First-principles data

formula; symmetry; case; measured; theory; remark; result
Ca3Co4Ge4; I-43m; -; -; DFT (r2SCAN); -; "log moment slope with log volume 4.44; hydrostatic bulk modulus 82.9 GPa"
Zr0.61Hf0.39O2 glass; -; -; -; r2SCAN+rVV10; a learned potential made the glass; density 7.03 g/cm³
Ni6Pd; R-3; -; -; DFT (r2SCAN); -; magnetic moment 0.70 μB/atom
Ta2Se3; P21/m; -3% biaxial strain in the (010) plane, other dimensions held; -; DFT (PBEsol); -; lowest optical phonon at the zone centre (negative if imaginary) 85.37 cm⁻¹
Ru3AuAl4; Pmmm; -; -; DFT (r2SCAN); metallic, and in good metals electrons carry most of the heat; "electronic thermal conductivity by Wiedemann Franz at 300 K 180 W/(m K); bulk over shear modulus 1.72; longitudinal sound speed 6.27 km/s; transverse sound speed 3.59 km/s; mean sound speed 3.99 km/s; Debye temperature 496 K; minimum lattice thermal conductivity 1.3 W/(m K)"
(10-10) K6CoS4 surface; P63mc; K termination above 2 K, from the bulk band edges; -; r2SCAN+rVV10; -; surface ionization energy 2.16 eV
Ga2Te3; Cc; hole transport; -; r2SCAN+SOC; The undoped crystal's own electrons and holes change the coefficient by 10 μV/K or more up to 10¹⁸ per cm³ at 900 K, and the second set's often at heavier doping and lower temperature too. Those values hang on the gap, and on giving electrons and holes the same relaxation time. r2SCAN usually makes a gap too narrow. HSE06 gives these bands a gap of 1.15 eV; "highest power factor over relaxation time (with a coefficient of at least 100 microvolt per K, 300 K) 3.7 ×10¹⁰ W/(m K² s); highest power factor over relaxation time (with a coefficient of at least 100 microvolt per K, 600 K) 14 ×10¹⁰ W/(m K² s)"
(10-12) NdCuSi surface; P63/mmc; CuSi termination above 2 Nd; -; DFT (r2SCAN); -; tensile surface stress averaged over directions 0.7 N/m
WRh; Pmma; -; -; PET-OMAD-S (machine-learned potential); -; lowest optical phonon at the zone centre (negative if imaginary) 43.04 cm⁻¹
Cu2Ti3Nb(PO4)6; R3; -; -; r2SCAN+U shifted to the HSE06 gap; -; "calculated onset above band gap 0.01 eV; onset of direct absorption at 10 per μm 1.19 eV; efficiency of an ideal solar cell 0.5 μm thick by direct absorption 31.2 %"
Sm2Mn2Fe15; R-3m; -; -; DFT (r2SCAN); 4f moments left out; "largest atomic moment 3.55 μB; magnetisation 1.94 T; size of the spin polarisation at Fermi level 66 %; lead of parallel spins over the best other order 46 meV per magnetic atom"
TlMn2SnO6; P1; -; -; r2SCAN+U; -; electron effective mass 0.31 m_e
YAgSeS; P21; -; -; DFT (r2SCAN); -; "bulk over shear modulus 2.14; longitudinal sound speed 4.37 km/s; transverse sound speed 2.35 km/s; mean sound speed 2.62 km/s; Debye temperature 273 K; minimum lattice thermal conductivity 0.62 W/(m K)"
Ca2Pd2Bi; Immm; -; -; DFT (r2SCAN); -; magnetic moment 0.00 μB/atom
K2CuSi4O10; P21/m; -; density = 2.86 g/cm³ (single crystal, measured density); r2SCAN+U; -; "energy above hull 0.0 meV/atom; density 2.86 g/cm³"
W2Si3C5; R3m; -; -; DFT (PBEsol); -; bulk modulus 238 GPa